Computed values

Calculations on Si7C (P-43m, #215) with r²SCAN yield a plasma frequency of 0.67 eV, a rms Fermi velocity of 3.39 ×10⁵ m/s and a resistivity times mean free path of 416 ×10⁻¹⁶ Ω m².
With r²SCAN, we obtain for Sr5Ga6 (Cmmm, #65) a plasma frequency of 2.48 eV, a rms Fermi velocity of 3.19 ×10⁵ m/s, a resistivity times mean free path of 27.2 ×10⁻¹⁶ Ω m², a lowest plasma frequency of 1.40 eV, a highest plasma frequency of 3.15 eV and a resistivity times mean free path along best axis of 16.7 ×10⁻¹⁶ Ω m².